Computed values

compound & space group & method & unit cell volume (hexagonal axes, Z = 3) [Å³] & volume per atom [Å³] \\
\hline
Zr$_{2}$TaB$_{6}$ & R$\bar{3}$m & DFT-PBEsol & 261.7 & 9.691 \\